DFT results

Compound & Space group & Theory & Result \\
\hline
InScO3 & R3c & DFT-r2SCAN & min. optical phonon freq. at Γ (imag. as negative) 145.3 1/cm; coefficient of linear expansion at 300 K averaged over the three principal axes 5.906 ppm/°C; α⊥c(300 K) 5.698 ppm/°C; linear thermal expansion coefficient parallel to the c axis at 300 K 6.320 ppm/°C; average Grüneisen parameter at 300 K 1.204; heat capacity Cp at 300 K 98.30 J/(mol K) \\
Hf2NbGe2 & P4/mbm & PBEsol+DMFT & Sommerfeld coefficient γ 4.935 mJ/(mol K²) \\
ilmenite-type cadmium metastannate (CdSnO3) & - & DFT-PBEsol & coefficient of linear expansion at 300 K averaged over the three principal axes 7.425 ppm/°C; average Grüneisen parameter at 300 K 1.219; heat capacity Cp at 300 K 100.85 J/(mol K); entropy at 298.15 K 110.80 J/(mol K) \\
Ti5Rh4In & P4/mmm & DFT-r2SCAN & ΔE_hull 28 meV atom⁻¹; cohesive energy (E_coh) 5.45 eV per atom; Fermi-level density of states 0.79 per eV per atom; γ_band 18.6 mJ/(mol K²); D_calc 8.10 g/cm3 \\